DFT results

tetragonal Lu3Mg2GaGe2O12 in I41/acd
functional: r²SCAN
volume of the conventional unit cell: 1816 Å³
number of atoms in the cell: 160

trigonal InGa5Sb29 in P3m1
functional: r2SCAN+rVV10
volume of the conventional unit cell (Z = 1): 1048 Å³

orthorhombic GaIn2N3 in Imm2
functional: PET-MAD-S 1.6 (machine-learned potential)
volume of the conventional unit cell (Z = 2): 168.9 Å³

orthorhombic Ge8SiC in Imm2
functional: HSE06
volume of the conventional unit cell: 402.8 Å³
number of atoms in the cell: 20

trigonal Sc2S in P-3m1
functional: revTPSS
volume of the conventional unit cell (Z = 1): 61.76 Å³
volume per atom: 20.59 Å³

orthorhombic GaAl2N3 in Cmcm
functional: PET-OMat-S (machine-learned potential)
volume of the conventional unit cell (Z = 4): 251.0 Å³

cubic Mg2Ge
functional: r²SCAN
volume of the conventional unit cell: 256.6 Å³
number of formula units Z: 4
volume per atom: 21.38 Å³

AuInSn in P4/nmm
functional: r²SCAN
volume of the conventional unit cell (Z = 2): 138.8 Å³

tetragonal LiAsO2 in P4/nmm
functional: r²SCAN
volume of the conventional unit cell: 89.23 Å³
number of atoms in the cell: 8
volume per atom: 11.15 Å³

monoclinic Ba4S3O in C2/m
functional: r2SCAN+rVV10
volume of the conventional unit cell (16 atoms): 462.3 Å³
volume per atom: 28.89 Å³

monoclinic ZnCd4Se2S3 in C2
functional: PET-MAD-S 1.6 (machine-learned potential)
volume of the conventional unit cell: 507.3 Å³
number of formula units Z: 2

trigonal PbNi2F6 in P-31m
functional: r2SCAN+U
volume of the conventional unit cell: 127.4 Å³
number of formula units Z: 1

monoclinic Sc6HfZrO2 in Cm
functional: r²SCAN
volume of the conventional unit cell: 380.9 Å³
number of formula units Z: 2

BaPt2Si2 in C2/m
functional: r²SCAN
volume of the conventional unit cell: 224.6 Å³
number of formula units Z: 2

(NS2)8(AsF6)7(PF6) in C2/m
functional: rev-vdW-DF2
volume of the conventional unit cell (Z = 2): 2531 Å³

orthorhombic Fe9PtPdNi in Amm2
functional: GGA-PBEsol
volume of the conventional unit cell (24 atoms): 286.2 Å³

orthorhombic V3GaC in Cmcm
functional: r²SCAN
volume of the conventional unit cell: 240.4 Å³
number of formula units Z: 4

trigonal Zn6S5Se in P31m
functional: Stillinger-Weber (force field)
volume of the conventional unit cell: 245.5 Å³
number of formula units Z: 1

vacancy-ordered double perovskite K2RuBr6
functional: OFR2
volume of the conventional unit cell: 1042 Å³
number of formula units Z: 4
volume per atom: 28.93 Å³

trigonal Sn2SiS2Se4 in P3m1
functional: PET-OMat-S+D3(BJ) (machine-learned potential)
volume of the conventional unit cell (9 atoms): 209.1 Å³

YOF in P4/nmm
functional: r²SCAN
volume of the conventional unit cell (6 atoms): 69.86 Å³

tetragonal NaLaRu2O6 in P4/mmm
functional: GGA-PBEsol
volume of the conventional unit cell (Z = 1): 117.4 Å³

GaAl4P5 in I-4
functional: PET-OMat-S (machine-learned potential)
volume of the conventional unit cell: 417.7 Å³
number of formula units Z: 2

cubic MgHf3N4 in Pm-3m
functional: GGA-PBEsol
volume of the conventional unit cell: 89.12 Å³
number of atoms in the cell: 8

Sc3Fe2Cu6Ni in R-3m
functional: GGA-PBEsol
volume of the conventional unit cell (hexagonal axes, 36 atoms): 491.9 Å³
volume per atom: 13.66 Å³

hexagonal LuScO3 in P63cm
functional: r²SCAN
volume of the conventional unit cell (Z = 6): 387.3 Å³

BaAgPSe4 in I-4
functional: r²SCAN
remark: doubtful: it relaxed to a cell whose proportions differ from the given one's by over 8%
volume of the conventional unit cell (14 atoms): 458.0 Å³

hexagonal TiCu3Al2 in P63/mmc
functional: r²SCAN
volume of the conventional unit cell: 161.8 Å³
number of formula units Z: 2

orthorhombic Ba3SiF2 in Immm
functional: r²SCAN
volume of the conventional unit cell (Z = 2): 339.9 Å³

RhGa2 in Fm-3m
functional: r²SCAN
volume of the conventional unit cell: 200.0 Å³
number of formula units Z: 4
volume per atom: 16.67 Å³

monoclinic PbCrO4
functional: r²SCAN
volume of the conventional unit cell: 352.6 Å³
number of formula units Z: 4
volume per atom: 14.69 Å³

rhombohedral Pb2SSe in R-3m
functional: SevenNet-0 (machine-learned potential)
volume of the conventional unit cell (hexagonal axes): 342.9 Å³
number of formula units Z: 3
volume per atom: 28.57 Å³